Computed values

formula & space group & functional & result \\
\hline
cubic germanium diarsenide & Pa$\bar{3}$ & DFT-LDA & conventional cell volume (12 atoms) 238.0 Å³ \\
rhombohedral PbB$_2$SnO$_6$ & R$\bar{3}$ & DFT (PBE) & conventional cell volume (hexagonal axes, Z = 3) 380.2 Å³ \\
rhombohedral Mg$_4$Ni$_5$Sb$_4$ & R3m & DFT (PBEsol) & conventional cell volume (hexagonal axes) 658.3 Å³; number of formula units Z 3; volume per atom 16.88 Å³ \\
triclinic Al$_3$O$_4$(OH) & P1 & r2SCAN meta-GGA & conventional cell volume 439.0 Å³; number of formula units Z 6 \\
monoclinic CdBiO$_2$Cl & P2$_1$/m & PET-MAD-S 1.6+D3(BJ) (machine-learned potential) & conventional cell volume 185.1 Å³; number of formula units Z 2 \\
tetragonal La$_2$ScRh$_4$Sb$_3$ & P$\bar{4}$m2 & r2SCAN meta-GGA & conventional cell volume (Z = 1) 215.9 Å³ \\
orthorhombic carborundum & Pmma & PET-OMat-S (machine-learned potential) & conventional cell volume (8 atoms) 86.17 Å³ \\
rhombohedral Pd$_3$PtAl$_3$Si & R3 & r2SCAN meta-GGA & conventional cell volume (hexagonal axes, Z = 3) 342.2 Å³; volume per atom 14.26 Å³ \\
SnGe5 & P-4m2 & HISS & conventional cell volume (Z = 2) 291.3 Å³; volume per atom 24.28 Å³ \\
tetragonal beryllium selenate & I$\bar{4}$ & MACE-MPA-0 (machine-learned potential) & conventional cell volume (Z = 2) 163.5 Å³; volume per atom 13.63 Å³ \\
hexagonal Ru$_9$Rh & P$\bar{6}$m2 & SevenNet-0 (machine-learned potential) & conventional cell volume (Z = 1) 139.9 Å³ \\
orthorhombic PtCuGe$_2$ & Pnnm & PET-OMat-S (machine-learned potential) & conventional cell volume 134.1 Å³; number of atoms in the cell 8 \\
cubic aluminium monotelluride & Fm$\bar{3}$m & N12-SX & conventional cell volume (8 atoms) 190.0 Å³ \\
trigonal Mg$_2$ZnS$_3$ & P$\bar{3}$m1 & SevenNet-0 (machine-learned potential) & conventional cell volume 104.6 Å³; number of atoms in the cell 6; volume per atom 17.43 Å³ \\
rhombohedral LuCuO$_3$ & R$\bar{3}$c & DFT (PBEsol) & conventional cell volume (hexagonal axes) 309.4 Å³; number of atoms in the cell 30 \\
hexagonal Sr$_2$Cu$_2$SiGe & P$\bar{6}$m2 & r2SCAN meta-GGA & conventional cell volume (6 atoms) 138.1 Å³ \\